- CaNi3C4O12 in No. 155, at a temperature of 600 K: r2SCAN+U cubic-to-harmonic force ratio in percent at classical thermal displacements 18
- ErPtSb in F-43m, at 300 K: DFT (r2SCAN) cubic-to-harmonic force ratio in percent at classical thermal displacements 16, percent of heat-carrying phonon scattering due to four-phonon processes 8, percent of lattice heat conduction due to interband phonon tunneling 1
- TlAs2O6 in No. 162, at a temperature of 600 K: DFT (r2SCAN) cubic-to-harmonic force ratio in percent at classical thermal displacements 16, percent of heat-carrying phonon scattering due to four-phonon processes 9, percent of lattice heat conduction due to interband phonon tunneling 16
- In2BaP2 in No. 194, at a temperature of 300 K: r2SCAN+rVV10 cubic-to-harmonic force ratio in percent at classical thermal displacements 19, percent of heat-carrying phonon scattering due to four-phonon processes 9, percent of lattice heat conduction due to interband phonon tunneling 1
- CaSr4S5 in No. 139, at a temperature of 300 K: r2SCAN+rVV10 cubic-to-harmonic force ratio in percent at classical thermal displacements 17, percent of heat-carrying phonon scattering due to four-phonon processes 8, percent of lattice heat conduction due to interband phonon tunneling 3
- Sc2BaSi3O10 in No. 11, at a temperature of 300 K: DFT (r2SCAN) cubic-to-harmonic force ratio in percent at classical thermal displacements 13, percent of heat-carrying phonon scattering due to four-phonon processes 6, percent of lattice heat conduction due to interband phonon tunneling 12
- CoLa3O6 in No. 36, at a temperature of 600 K: r2SCAN+U cubic-to-harmonic force ratio in percent at classical thermal displacements 26, percent of heat-carrying phonon scattering due to four-phonon processes 12, percent of lattice heat conduction due to interband phonon tunneling 33
- GaFeMn2O6 in No. 1, at a temperature of 600 K: r2SCAN+U cubic-to-harmonic force ratio in percent at classical thermal displacements 22, percent of heat-carrying phonon scattering due to four-phonon processes 13, percent of lattice heat conduction due to interband phonon tunneling 21